Computed values

compound & space group & system & method & median optical transition energy [eV] \\
\hline
Mg$_4$SSe$_2$Te & C2 & - & evGW@r2SCAN & 7.841 \\
InWN$_3$ & Pmc2$_1$ & +2% biaxial strain in the (001) plane & AK13 & 4.133 \\
rocksalt MgO & - & - & HSE06+BSE & 10.40 \\
α-PbO2-type GeO$_2$ & - & - & DFT-r2SCAN & 11.34 \\
Cu4TeSeS6 & P1 & - & DFT-r2SCAN & 2.928 \\
BeS & P42/mnm & - & DFT-PBEsol & 7.194 \\
Bi$_4$Ge$_3$O$_{12}$ & I4/mmm & - & SCAN & 6.695 \\